crystal, space group, theory, result
monoclinic AlAu₁₁Ca, C2/m, r²SCAN, magnitude of the Al quadrupole coupling constant 8.72 MHz; maximum aluminum nuclear quadrupole resonance (NQR) frequency 2.54 MHz
tetragonal CrPd₂Rh₅, I4/mmm, r²SCAN, magnitude of the Pd quadrupole coupling constant 20.6 MHz; maximum palladium nuclear quadrupole resonance (NQR) frequency 6.18 MHz
trigonal BaO₈V₂Zn₂, P3̄, r²SCAN, magnitude of the Zn quadrupole coupling constant 4.63 MHz; maximum zinc nuclear quadrupole resonance (NQR) frequency 1.39 MHz; principal component of the electric field gradient at the vanadium site -1.44 ×10²¹ V/m²; EFG asymmetry parameter η at the V site 0.00; magnitude of the V quadrupole coupling constant 1.80 MHz; maximum vanadium nuclear quadrupole resonance (NQR) frequency 0.387 MHz
triclinic C₂₀H₁₉NO₄S, P1, r²SCAN+rVV10, magnitude of the S quadrupole coupling constant 47.1 MHz; maximum sulfur nuclear quadrupole resonance (NQR) frequency 24.7 MHz
tetragonal GaIr₂LaSi, P4/nmm, r²SCAN, magnitude of the Ga quadrupole coupling constant 14.7 MHz; maximum gallium nuclear quadrupole resonance (NQR) frequency 7.33 MHz; principal component of the electric field gradient at the silicon site -1.84 ×10²¹ V/m²; EFG asymmetry parameter η at the Si site 0.00
Zr6IrZn, R-3, r²SCAN, magnitude of the Zn quadrupole coupling constant 0.487 MHz; maximum zinc nuclear quadrupole resonance (NQR) frequency 0.146 MHz
LiCuRuF6, Pc, r²SCAN, magnitude of the Cu quadrupole coupling constant 101 MHz; maximum copper nuclear quadrupole resonance (NQR) frequency 50.6 MHz; principal component of the electric field gradient at the ruthenium site -16.7 ×10²¹ V/m²; EFG asymmetry parameter η at the Ru site 0.22; magnitude of the Ru quadrupole coupling constant 186 MHz; maximum ruthenium nuclear quadrupole resonance (NQR) frequency 55.3 MHz
monoclinic C₁₀H₁₃N₅OS, C2, r²SCAN+rVV10, magnitude of the S quadrupole coupling constant 37.6 MHz; maximum sulfur nuclear quadrupole resonance (NQR) frequency 19.4 MHz
orthorhombic AlCuPd₄, Cmmm, r²SCAN, magnitude of the Al quadrupole coupling constant 1.54 MHz; maximum aluminum nuclear quadrupole resonance (NQR) frequency 0.463 MHz
monoclinic CuNiSe₂, Pc, r²SCAN, magnitude of the Ni quadrupole coupling constant 14.7 MHz; maximum nickel nuclear quadrupole resonance (NQR) frequency 7.43 MHz
tetragonal Ir₄La₂MgSb₃, P4̄m2, r²SCAN, magnitude of the Mg quadrupole coupling constant 0.851 MHz; maximum magnesium nuclear quadrupole resonance (NQR) frequency 0.255 MHz
monoclinic C₁₄H₈Cu₂N₆O, C2/c, r²SCAN+rVV10, magnitude of the O quadrupole coupling constant 8.18 MHz; maximum oxygen nuclear quadrupole resonance (NQR) frequency 2.44 MHz
monoclinic MgMoO₄, P2/c, r²SCAN, magnitude of the Mo quadrupole coupling constant 6.41 MHz; maximum molybdenum nuclear quadrupole resonance (NQR) frequency 1.92 MHz
BaMgAg2In2, P-3m1, r²SCAN, magnitude of the Mg quadrupole coupling constant 3.47 MHz; maximum magnesium nuclear quadrupole resonance (NQR) frequency 1.04 MHz; principal component of the electric field gradient at the silver site 2.24 ×10²¹ V/m²; EFG asymmetry parameter η at the Ag site 0.00; principal component of the electric field gradient at the indium site 5.64 ×10²¹ V/m²; EFG asymmetry parameter η at the In site 0.00
hexagonal C₂CuGaTa₄, P6̄m2, r²SCAN, magnitude of the Ga quadrupole coupling constant 56.7 MHz; maximum gallium nuclear quadrupole resonance (NQR) frequency 28.4 MHz; principal component of the electric field gradient at the carbon site 0.07 ×10²¹ V/m²; EFG asymmetry parameter η at the C site 0.00
hexagonal LuMn₆Sn₆, P6/mmm, r²SCAN, magnitude of the Mn quadrupole coupling constant 32.5 MHz; maximum manganese nuclear quadrupole resonance (NQR) frequency 9.21 MHz
tetragonal Ni₂PdZr, P4/mmm, r²SCAN, magnitude of the Ni quadrupole coupling constant 15.5 MHz; maximum nickel nuclear quadrupole resonance (NQR) frequency 8.30 MHz; principal component of the electric field gradient at the palladium site -7.38 ×10²¹ V/m²; EFG asymmetry parameter η at the Pd site 0.00; magnitude of the Pd quadrupole coupling constant 118 MHz; maximum palladium nuclear quadrupole resonance (NQR) frequency 35.3 MHz
trigonal IrNiO₆Pt, P3̄1c, r²SCAN+U, magnitude of the O quadrupole coupling constant 6.03 MHz; maximum oxygen nuclear quadrupole resonance (NQR) frequency 1.76 MHz
orthorhombic CuS₂Y₃, Immm, r²SCAN, magnitude of the S quadrupole coupling constant 0.262 MHz; maximum sulfur nuclear quadrupole resonance (NQR) frequency 0.133 MHz
monoclinic AlCaO₅Pa, C2/c, r²SCAN, magnitude of the Al quadrupole coupling constant 4.37 MHz; maximum aluminum nuclear quadrupole resonance (NQR) frequency 1.19 MHz; principal component of the electric field gradient at the protactinium site 29.3 ×10²¹ V/m²; EFG asymmetry parameter η at the Pa site 0.45
tetragonal AlGa₃Sr, I4mm, r²SCAN, magnitude of the Al quadrupole coupling constant 2.94 MHz; maximum aluminum nuclear quadrupole resonance (NQR) frequency 0.883 MHz
orthorhombic CuF₇Na₂V, Pnma, r²SCAN+U, magnitude of the V quadrupole coupling constant 10.9 MHz; maximum vanadium nuclear quadrupole resonance (NQR) frequency 2.22 MHz
rhombohedral CaO₆P₂Rb₂, R3̄m, r²SCAN, magnitude of the O quadrupole coupling constant 4.71 MHz; maximum oxygen nuclear quadrupole resonance (NQR) frequency 1.40 MHz
tetragonal Ca₂CoNiO₆, I4/m, r²SCAN+U, magnitude of the Ni quadrupole coupling constant 6.83 MHz; maximum nickel nuclear quadrupole resonance (NQR) frequency 3.41 MHz; principal component of the electric field gradient at the cobalt site 14.7 ×10²¹ V/m²; EFG asymmetry parameter η at the Co site 0.00; magnitude of the Co quadrupole coupling constant 149 MHz; maximum cobalt nuclear quadrupole resonance (NQR) frequency 32.0 MHz
RbSrCdBr5, C2/c, r²SCAN+rVV10, magnitude of the Sr quadrupole coupling constant 40.9 MHz; maximum strontium nuclear quadrupole resonance (NQR) frequency 6.81 MHz; principal component of the electric field gradient at the cadmium site -3.59 ×10²¹ V/m²; EFG asymmetry parameter η at the Cd site 0.76
rhombohedral Ag₁₅Ca₂Sr₂, R3̄m, r²SCAN, magnitude of the Ca quadrupole coupling constant 3.88 MHz; maximum calcium nuclear quadrupole resonance (NQR) frequency 0.831 MHz
tetragonal Cu₄GaScTiZn, P4/mmm, r²SCAN, magnitude of the Ti quadrupole coupling constant 6.97 MHz; maximum titanium nuclear quadrupole resonance (NQR) frequency 1.49 MHz; principal component of the electric field gradient at the copper site -0.80 ×10²¹ V/m²; EFG asymmetry parameter η at the Cu site 0.76; magnitude of the Cu quadrupole coupling constant 4.25 MHz; maximum copper nuclear quadrupole resonance (NQR) frequency 2.32 MHz
SrCaZn2Ga2, P-3m1, r²SCAN, magnitude of the Ca quadrupole coupling constant 1.27 MHz; maximum calcium nuclear quadrupole resonance (NQR) frequency 0.272 MHz; principal component of the electric field gradient at the zinc site 6.73 ×10²¹ V/m²; EFG asymmetry parameter η at the Zn site 0.00; magnitude of the Zn quadrupole coupling constant 19.9 MHz; maximum zinc nuclear quadrupole resonance (NQR) frequency 5.96 MHz
Ca3Al2Si3O12, Ia-3d, r²SCAN, magnitude of the O quadrupole coupling constant 4.41 MHz; maximum oxygen nuclear quadrupole resonance (NQR) frequency 1.29 MHz
Ba2PdAg3Sn4, P-4m2, r²SCAN, magnitude of the Pd quadrupole coupling constant 43.8 MHz; maximum palladium nuclear quadrupole resonance (NQR) frequency 13.2 MHz
tetragonal GaMnO₆Ru, P4₂nm, r²SCAN+U, magnitude of the Ga quadrupole coupling constant 8.74 MHz; maximum gallium nuclear quadrupole resonance (NQR) frequency 4.38 MHz; principal component of the electric field gradient at the ruthenium site 4.17 ×10²¹ V/m²; EFG asymmetry parameter η at the Ru site 0.09; magnitude of the Ru quadrupole coupling constant 46.4 MHz; maximum ruthenium nuclear quadrupole resonance (NQR) frequency 13.9 MHz
Cs2Co3S4, P63/mmc, r²SCAN, magnitude of the Co quadrupole coupling constant 76.3 MHz; maximum cobalt nuclear quadrupole resonance (NQR) frequency 16.0 MHz